As1 Au4 Bi3 Ca4 (Imm2, no. 44) by DFT (r2SCAN) -> conventional cell volume (Z = 2) 613.8 Å³, volume per atom 25.57 Å³
Lu1 S4 Ta1 (P2/m, no. 10) by BEEF-vdW -> conventional cell volume 146.3 Å³, number of formula units Z 1
Cr2 Fe1 Ir9 (P3̄m1, no. 164) by MACE-MPA-0 (machine-learned potential) -> unit cell volume (Z = 1) 168.2 Å³
Cd1 Hg1 S2 (P4̄m2, no. 115) by DFT (r2SCAN) -> cell volume V 102.8 Å³, number of formula units Z 1, volume per atom 25.71 Å³
IrGe (Pnma) by DFT (r2SCAN) -> unit cell volume (8 atoms) 125.0 Å³
Cl2 N1 Rb1 Sr2 (P3̄m1, no. 164) by r2SCAN+rVV10 -> unit cell volume (Z = 1) 153.1 Å³
C1 N4 Si1 Sr2 (C2/m, no. 12) by MACE-MPA-0 (machine-learned potential) -> unit cell volume (Z = 2) 304.6 Å³, volume per atom 19.04 Å³
ScNi2 (Fd-3m) by PBE0 -> volume of the unit cell (24 atoms) 321.8 Å³, volume per atom 13.41 Å³
F2 O4 V3 (Pc, no. 7) by r2SCAN+U -> volume of the unit cell 191.2 Å³, number of formula units Z 2, volume per atom 10.62 Å³
Te1 Y1 (P4/nmm, no. 129) by hybrid DFT (HSE06) -> conventional cell volume (4 atoms) 115.1 Å³
Br1 Li3 S1 (R3c, no. 161) by DFT (r2SCAN) -> conventional cell volume (hexagonal axes) 571.5 Å³, number of atoms in the cell 30
Bi1 Br3 (P2₁/c, no. 14) by r2SCAN+D4 -> unit cell volume 522.7 Å³, number of formula units Z 4